DFT results

At the r²SCAN with HSE06 band edges level, a vanadium-for-Be substitution in chalcopyrite beryllium silicon nitride shows a (+3/+2) thermodynamic transition level above the valence band edge of 0.74 eV, a (+3/+2) thermodynamic transition level below the conduction band edge of 4.13 eV, a (+2/+1) thermodynamic transition level above the valence band edge of 1.77 eV, a (+2/+1) thermodynamic transition level below the conduction band edge of 3.10 eV, a (+1/0) thermodynamic transition level above the valence band edge of 4.09 eV and a (+1/0) thermodynamic transition level below the conduction band edge of 0.78 eV. At the DD-RSH-CAM level, interstitial H in YAlF6 (Fm-3m) shows a (+1/-1) thermodynamic transition level above the valence band edge of 9.99 eV and a (+1/-1) thermodynamic transition level below the conduction band edge of 4.48 eV. At the HSE06 level, H<sub>i</sub> in MgTa<sub>2</sub>Ir<sub>3</sub>Sb<sub>3</sub> (Cc, No. 9) shows a (+1/-1) thermodynamic transition level above the valence band edge of 1.03 eV and a (+1/-1) thermodynamic transition level below the conduction band edge of 0.49 eV. At the r²SCAN with HSE06 band edges level, Al<sub>Li</sub> in spodumene (LiAlSi<sub>2</sub>O<sub>6</sub>) shows a (-2/-4) thermodynamic transition level above the valence band edge of 7.05 eV and a (-2/-4) thermodynamic transition level below the conduction band edge of 0.49 eV. According to DD-RSH-CAM, Br<sub>Te</sub> in InGeTe<sub>3</sub> (R-3, No. 148) has a (+1/-1) thermodynamic transition level above the valence band edge of 1.11 eV and a (+1/-1) thermodynamic transition level below the conduction band edge of 0.12 eV. According to r²SCAN+rVV10 with HSE06 band edges, Sm on Cd's site in Cd8Te7Se (F-43m) (site 16e at 0.62 0.62 0.62) (remark: 4f levels left out) has a (+1/0) thermodynamic transition level above the valence band edge of 1.38 eV and a (+1/0) thermodynamic transition level below the conduction band edge of 0.01 eV. According to HSE06, Mg<sub>La</sub> in LaCOB (Cm, No. 8) has a (0/-1) thermodynamic transition level above the valence band edge of 0.62 eV and a (0/-1) thermodynamic transition level below the conduction band edge of 5.44 eV. According to r²SCAN with HSE06 band edges, Li<sub>i</sub> in lithia (Fm-3m, No. 225) has a (+1/0) thermodynamic transition level above the valence band edge of 6.51 eV and a (+1/0) thermodynamic transition level below the conduction band edge of 0.14 eV. At the HSE06 level, Fe<sub>As</sub> in cristobalite-type boron arsenate (I-4, No. 82) (remark: further charges may be stable) shows a (-2/-4) thermodynamic transition level above the valence band edge of 6.33 eV and a (-2/-4) thermodynamic transition level below the conduction band edge of 0.53 eV. According to HSE06, Ba<sub>C</sub> in 4H-carborundum (Wyckoff position 2b at (1/3, 2/3, 0.44)) (remark: further charges may be stable) has a (0/-1) thermodynamic transition level above the valence band edge of 2.36 eV, a (0/-1) thermodynamic transition level below the conduction band edge of 0.79 eV, a (-1/-2) thermodynamic transition level above the valence band edge of 2.64 eV and a (-1/-2) thermodynamic transition level below the conduction band edge of 0.50 eV. According to HSE06, V<sub>As</sub> in In<sub>3</sub>AsSe<sub>6</sub> (P-1, No. 2) has a (+1/-1) thermodynamic transition level above the valence band edge of 0.79 eV, a (+1/-1) thermodynamic transition level below the conduction band edge of 0.62 eV, a (-1/-3) thermodynamic transition level above the valence band edge of 1.02 eV and a (-1/-3) thermodynamic transition level below the conduction band edge of 0.39 eV. At the HSE06 level, Li<sub>Mg</sub> in Sr<sub>3</sub>Mg<sub>2</sub>Cu<sub>2</sub>As<sub>4</sub> (P-3m1, No. 164) shows a (0/-1) thermodynamic transition level above the valence band edge of 0.02 eV and a (0/-1) thermodynamic transition level below the conduction band edge of 0.98 eV. At the r²SCAN with HSE06 band edges level, O<sub>F</sub> in ZnPtF<sub>6</sub> (R-3, No. 148) shows a (+1/0) thermodynamic transition level above the valence band edge of 1.05 eV, a (+1/0) thermodynamic transition level below the conduction band edge of 3.31 eV, a (0/-1) thermodynamic transition level above the valence band edge of 3.17 eV and a (0/-1) thermodynamic transition level below the conduction band edge of 1.19 eV. At the HSE06 level, the F<sub>O</sub>-C<sub>O</sub> associate in c-indium sesquioxide shows a (+3/+1) thermodynamic transition level above the valence band edge of 2.41 eV, a (+3/+1) thermodynamic transition level below the conduction band edge of 0.19 eV, a (+1/-1) thermodynamic transition level above the valence band edge of 2.53 eV and a (+1/-1) thermodynamic transition level below the conduction band edge of 0.08 eV. According to r2SCAN, the V<sub>Ge</sub>-P<sub>Si</sub> associate in zinc blende SiGe (ordered arrangement of the alloy atoms) (remark: P_Si–v_Ge(-1) can rearrange into a lower defect; P_Si–v_Ge(-2) can rearrange into a lower defect) has a (-1/-2) thermodynamic transition level above the valence band edge of 0.81 eV. At the HSE06 level, V<sub>N</sub> in magnesium germanium nitride (I-42d, No. 122) shows a (0/-1) thermodynamic transition level above the valence band edge of 3.26 eV and a (0/-1) thermodynamic transition level below the conduction band edge of 0.70 eV. According to HSE06, F on O's site in tetragonal BaO2 (I4/mmm) (remark: further charges may be stable) has a (0/-1) thermodynamic transition level above the valence band edge of 0.84 eV and a (0/-1) thermodynamic transition level below the conduction band edge of 2.98 eV. According to r2SCAN, C<sub>N</sub> in amorphous AlN (arithmetic mean over sites) (remark: the same calculation in HSE06 failed its lab check in oxides; a learned potential made the glass) has a (+2/+1) thermodynamic transition level above the valence band edge of 0.14 eV, a (+1/0) thermodynamic transition level above the valence band edge of 0.65 eV, a (0/-1) thermodynamic transition level above the valence band edge of 0.93 eV, a (+2/0) thermodynamic transition level above the valence band edge of 0.40 eV and a (+1/-1) thermodynamic transition level above the valence band edge of 0.79 eV. At the r²SCAN with HSE06 band edges level, O<sub>i</sub> in Sr<sub>4</sub>CaO<sub>5</sub> (I4/m, No. 87) shows a (0/-2) thermodynamic transition level above the valence band edge of 3.15 eV and a (0/-2) thermodynamic transition level below the conduction band edge of 1.74 eV. At the r²SCAN with HSE06 band edges level, V<sub>Mg</sub> in L-Mg<sub>2</sub>NF shows a (-1/-2) thermodynamic transition level above the valence band edge of 1.90 eV and a (-1/-2) thermodynamic transition level below the conduction band edge of 1.70 eV. At the DD-RSH-CAM level, V<sub>S</sub> in hexagonal gallium monosulfide (remark: further charges may be stable) shows a (0/-1) thermodynamic transition level above the valence band edge of 2.08 eV, a (0/-1) thermodynamic transition level below the conduction band edge of 0.61 eV, a (-1/-2) thermodynamic transition level above the valence band edge of 2.60 eV and a (-1/-2) thermodynamic transition level below the conduction band edge of 0.09 eV. According to HSE06, S<sub>F</sub> in YInF<sub>6</sub> (Fm-3m, No. 225) (remark: further charges may be stable) has a (+3/+1) thermodynamic transition level above the valence band edge of 2.32 eV, a (+3/+1) thermodynamic transition level below the conduction band edge of 5.97 eV, a (+1/0) thermodynamic transition level above the valence band edge of 3.86 eV, a (+1/0) thermodynamic transition level below the conduction band edge of 4.43 eV, a (0/-1) thermodynamic transition level above the valence band edge of 5.14 eV and a (0/-1) thermodynamic transition level below the conduction band edge of 3.16 eV. At the r²SCAN with HSE06 band edges level, Al on Sn's site in chalcopyrite BeSnAs2 (I-42d) shows a (0/-1) thermodynamic transition level above the valence band edge of 0.03 eV and a (0/-1) thermodynamic transition level below the conduction band edge of 1.31 eV. According to r²SCAN with HSE06 band edges, Pb<sub>Bi</sub> in bismuth pyrotitanate (C2/m, No. 12) has a (+1/-1) thermodynamic transition level above the valence band edge of 1.04 eV and a (+1/-1) thermodynamic transition level below the conduction band edge of 2.82 eV. According to HSE06, Sn<sub>Bi</sub> in tetradymite-type Bi<sub>2</sub>Te<sub>2</sub>Se (remark: further charges may be stable) has a (+1/-1) thermodynamic transition level above the valence band edge of 0.28 eV and a (+1/-1) thermodynamic transition level below the conduction band edge of 0.42 eV. At the DD-RSH-CAM level, Al on Ca's site in CaAl4O7 (C2/c) (remark: further charges may be stable) shows a (+1/-1) thermodynamic transition level above the valence band edge of 6.63 eV and a (+1/-1) thermodynamic transition level below the conduction band edge of 1.65 eV. At the HSE06 level, La<sub>Ba</sub> in BaIn<sub>2</sub>O<sub>4</sub> (P2<sub>1</sub>/m, No. 11) shows a (+1/0) thermodynamic transition level above the valence band edge of 3.67 eV and a (+1/0) thermodynamic transition level below the conduction band edge of 0.03 eV. At the HSE06 level, V<sub>Cd</sub> in Mg<sub>2</sub>HgCdSe<sub>4</sub> (I-42m, No. 121) (remark: further charges may be stable) shows a (+2/0) thermodynamic transition level above the valence band edge of 0.59 eV, a (+2/0) thermodynamic transition level below the conduction band edge of 1.40 eV, a (0/-2) thermodynamic transition level above the valence band edge of 1.07 eV and a (0/-2) thermodynamic transition level below the conduction band edge of 0.91 eV. According to HSE06, the Ti<sub>Hf</sub>-Sr<sub>Hf</sub> associate in ferroelectric orthorhombic hafnium dioxide (remark: the host may rearrange around Sr_Hf–Ti_Hf(+1); the host may rearrange around Sr_Hf–Ti_Hf(0)) has a (+1/0) thermodynamic transition level above the valence band edge of 0.65 eV and a (+1/0) thermodynamic transition level below the conduction band edge of 5.44 eV. At the PBE0 level, the F<sub>i</sub>-Zr<sub>Si</sub> associate in low quartz (silicon dioxide) (remark: Zr_Si–F_i(+1) can rearrange into a lower defect; Zr_Si–F_i can rearrange into a lower defect; the host may rearrange around Zr_Si–F_i(+1)) shows a (+1/0) thermodynamic transition level above the valence band edge of 1.28 eV. According to r²SCAN with HSE06 band edges, Hf<sub>Sr</sub> in tetragonal strontium hafnium oxide (I4/mcm, No. 140) (remark: The perfect crystal gains by a distortion that a defect or a carrier set off in another calculation, so it is probably unstable at 0 K, and these numbers are for the undistorted form) has a (+2/+1) thermodynamic transition level above the valence band edge of 4.83 eV, a (+1/0) thermodynamic transition level above the valence band edge of 5.25 eV, a (+1/0) thermodynamic transition level below the conduction band edge of 0.47 eV, a (0/-1) thermodynamic transition level above the valence band edge of 5.30 eV and a (0/-1) thermodynamic transition level below the conduction band edge of 0.42 eV. According to r²SCAN with HSE06 band edges, N<sub>S</sub> in Cu<sub>2</sub>InGaS<sub>4</sub> (I-4, No. 82) has a (0/-1) thermodynamic transition level above the valence band edge of 0.78 eV and a (0/-1) thermodynamic transition level below the conduction band edge of 0.89 eV.